Simulation summary

We ran r2SCAN+D3(BJ) on XeC$_2$O$_4$F$_2$ (C2/m) and found that its volume of the unit cell (Z = 2) is 309.3 Å³ and its volume per atom is 17.18 Å³.

We ran GGA-PBEsol on ZnGa$_2$GeN$_4$ (I$\bar{4}$2m) and found that its cell volume V (16 atoms) is 181.3 Å³.

When HfCoNiSi$_3$ (R3m) is calculated with DFT-LDA, the unit cell volume (hexagonal axes, Z = 3) is 252.5 Å³ and the volume per atom is 14.03 Å³.

When hexagonal GaN is calculated with PW91, the unit-cell volume (Z = 2) is 48.43 Å³.

When Cu$_6$Pd$_2$Sn$_3$Sb (Pmm2) is calculated with HSE, the unit cell volume (Z = 1) is 211.4 Å³.

When MnPtAgGe (F$\bar{4}$3m) is calculated with GGA-PBEsol, the cell volume (Z = 4) is 245.1 Å³.

We ran GFN1-xTB (tight binding) on Mo$_2$S$_3$Se (Pmn2$_1$) (remark: doubtful: it relaxed to a cell whose proportions differ from the given one's by over 8%) and found that its volume of the conventional unit cell is 221.7 Å³, its number of atoms in the cell is 12 and its volume per atom is 18.47 Å³.

When FePtCoNi$_5$ (P4/mmm) is calculated with r²SCAN, the conventional cell volume (8 atoms) is 91.31 Å³ and the volume per atom is 11.41 Å³.

We ran GGA-PBEsol on Ag$_3$Al (I4/mmm) and found that its unit cell volume is 129.6 Å³ and its number of formula units Z is 2.

When In$_3$Ga$_3$B$_2$N$_8$ (P3m1) is calculated with MACE-MPA-0 (machine-learned potential), the unit-cell volume (16 atoms) is 188.1 Å³ and the volume per atom is 11.76 Å³.

We ran GGA-PBE on PbGaSnH (P3m1) and found that its cell volume V (4 atoms) is 87.41 Å³.

We ran r2SCAN+rVV10 on Zr5Sn3O (P63/mcm) and found that its conventional cell volume (Z = 2) is 352.3 Å³ and its volume per atom is 19.57 Å³.

We ran PET-OMat-S (machine-learned potential) on K2NiF4-type Ca$_2$SiO$_4$ (I4/mmm) and found that its cell volume (Z = 2) is 152.7 Å³ and its volume per atom is 10.90 Å³.

When InV6Se8 (P-1) is calculated with r²SCAN, the cell volume is 303.6 Å³ and the number of atoms in the cell is 15.

We ran MEAM (force field) on epsilon-Fe and found that its volume of the conventional unit cell is 22.79 Å³ and its number of atoms in the cell is 2.

When YPtAuAg (I-4m2) is calculated with r²SCAN, the unit cell volume is 150.1 Å³, the number of atoms in the cell is 8 and the volume per atom is 18.76 Å³.

When SiGe (P3m1) is calculated with GGA-PBEsol, the cell volume V is 171.6 Å³ and the number of atoms in the cell is 8.

When CsCl-type RuAl is calculated with vdW-DF-cx, the cell volume is 26.58 Å³, the number of formula units Z is 1 and the volume per atom is 13.29 Å³.

When Sc$_3$Pd$_2$In$_3$ (P$\bar{6}$2m) is calculated with GGA-PBEsol, the cell volume is 158.1 Å³, the number of formula units Z is 1 and the volume per atom is 19.76 Å³.

We ran BEEF-vdW on BaPtZn (Cmcm) and found that its volume of the conventional unit cell (12 atoms) is 326.6 Å³.

When HgCdS$_2$ (P$\bar{4}$m2) is calculated with r2SCAN+rVV10, the cell volume (4 atoms) is 101.1 Å³.

We ran DFT-LDA on ZrI$_4$ (P2/c) and found that its cell volume V is 381.3 Å³ and its number of atoms in the cell is 10.

When Pb6SnSe7 (R-3m) is calculated with PET-MAD-S 1.6 (machine-learned potential), the cell volume (hexagonal axes, 42 atoms) is 1232 Å³.

We ran GGA-PBEsol on Hg$_6$S$_2$SeTe$_3$ (C2/m) and found that its volume of the conventional unit cell (Z = 2) is 580.2 Å³.